DFT results

Q: What does r2SCAN+rVV10 give for Rb2AgYbCl6 (space group #225)?
A: The electron band mass is 6.40 m0.

Q: What does r2SCAN+rVV10 give for CrGeO3 (space group #51) (spins ferromagnetic)?
A: The magnetization M is 0.80 μB/atom.

Q: What does PET-OMat-S (machine-learned potential) give for AlYSn2 (space group #139)?
A: The lowest q = 0 optical phonon frequency ν_opt (minus sign if imaginary) is 81.69 cm⁻¹.

Q: What does r2SCAN meta-GGA give for Sc3Ag2Zn9 (space group Immm)?
A: The calculated bandgap energy is 0.00 eV.

Task: estimate the r2SCAN meta-GGA result for GaAl3N4 (space group Pm).
Answer: electron band mass 0.29 m0

Q: What does r2SCAN meta-GGA give for SrMgGe2O6 (space group #15)?
A: The ∂E_g/∂p is 49.6 meV/GPa, the calculated hydrostatic deformation potential of the gap (dE_g/dlnV) is -5.26 eV, the calculated dE_g^dir/d ln V is -4.83 eV and the inverse volume compressibility is 106 GPa.

Q: What does r2SCAN+rVV10 give for ordered La3IrSe0.5S1.5 (space group #12)?
A: The electric field gradient V_zz at Se is 1.84 ×10²¹ V/m² and the (V_xx − V_yy)/V_zz at the Se site is 0.42.

Q: What does r2SCAN meta-GGA give for SrCdB8O14 (space group #6)?
A: The rigidity modulus is 118 GPa and the Young's modulus E is 277 GPa.

Task: estimate the r2SCAN meta-GGA result for Ag4Au3 (space group #71).
Answer: elastic modulus c44 41.3 GPa, elastic modulus c55 15.9 GPa and elastic modulus c66 40.5 GPa

Q: What does r2SCAN meta-GGA give for LaMg2MnH8 (space group P-3m1)?
A: The m_n* parallel to the (001) plane is 0.56 m0 and the electron effective mass along [001] is 1.4 m0.

Q: What does r2SCAN+rVV10 with HSE06 band edges give for the Cs_i defect in Cs2GeCl6 (space group #225) (in the growth that favours it most) (remark: further charges may be stable)?
A: The formation energy at the VBM for charge state +1 is -0.75 eV.

Q: What does r2SCAN meta-GGA give for La2ScAu4Al3 (space group #115)?
A: The maximum ρλ over the transport axes is 41.0 ×10⁻¹⁶ Ω m².